DFT results

## MgTa2O6 (Pbcn), Ti on Ta's site
r²SCAN with HSE06 band edges results
emission FWHM at 300 K for electron capture in charge state 0: 0.78 eV

## Hf2TeS6 (#12), Hf-site Nb (Nb(Hf))
r²SCAN+rVV10 with HSE06 band edges results
remark: further charges may be stable
spectral width of the emission at T = 300 K (h⁺ capture, initial q = 0): 0.33 eV

## In6WO12 (#148), native In interstitial (In(i))
HSE06 results
remark: further charges may be stable
spectral width of the emission at T = 300 K (h⁺ capture, initial q = +2): 0.67 eV

## Zn3GaAlSe6 (#146), Ga vacancy (V(Ga))
r²SCAN with HSE06 band edges results
emission FWHM at 300 K for electron capture in charge state -2: 0.35 eV

## Hf3O3N2 (Cm), N vacancy, site 2a at 0.16 0 0.51
r²SCAN with HSE06 band edges results
remark: further charges may be stable
emission FWHM at 300 K for electron capture in charge state +2: 0.52 eV

## Sr2InNbO6 (P21/c), Mg on In's site
r²SCAN with HSE06 band edges results
remark: further charges may be stable
emission FWHM at 300 K for electron capture in charge state 0: 0.68 eV

## MgZn2S3 (#44), Zn-site Eu (Eu(Zn))
r²SCAN with HSE06 band edges results
emission FWHM at 300 K for electron capture in charge state +1: 0.28 eV

## thortveitite (Sc2Si2O7) (C2/m), Sc on Si's site
r²SCAN with HSE06 band edges results
emission FWHM at 300 K for electron capture in charge state 0: 0.66 eV

## cubic lutetium(III) oxide, O-site F (F(O))
DD-RSH-CAM results
remark: further charges may be stable
spectral width of the emission at T = 300 K (h⁺ capture, initial q = 0): 0.70 eV

## C20H44Li2N4 (#2), H vacancy (V(H)), Wyckoff 2i, at 0.46 0.12 0.08 in direct coordinates
r²SCAN+rVV10 with HSE06 band edges results
remark: further charges may be stable
spectral width of the emission at T = 300 K (h⁺ capture, initial q = -1): 0.70 eV

## Tl3Cu3Ta2S8 (#5), Ta vacancy (V(Ta))
r²SCAN+rVV10 with HSE06 band edges results
remark: further charges may be stable
spectral width of the emission at T = 300 K (h⁺ capture, initial q = -3): 0.30 eV

## BeAl2SiN4 (#121), Be-site Li (Li(Be))
r²SCAN with HSE06 band edges results
remark: further charges may be stable
emission FWHM at 300 K for electron capture in charge state 0: 0.63 eV

## Au3NbTe4 (#215), Nb vacancy (V(Nb))
r²SCAN+rVV10 with HSE06 band edges results
remark: further charges may be stable
emission FWHM at 300 K for electron capture in charge state -2: 0.22 eV

## dicalcium hexaborate (#14), B-site Be (Be(B)), Wyckoff position 4e at (0.01, 0.25, 0.99)
r²SCAN with HSE06 band edges results
remark: further charges may be stable
emission FWHM at 300 K for electron capture in charge state 0: 0.93 eV

## barium aluminum niobate (#225), Nb-site Mn (Mn(Nb))
r²SCAN with HSE06 band edges results
spectral width of the emission at T = 300 K (h⁺ capture, initial q = -2): 0.67 eV

## Li2PdO2 (#71), O-site F (F(O))
r²SCAN with HSE06 band edges results
spectral width of the emission at T = 300 K (h⁺ capture, initial q = 0): 0.50 eV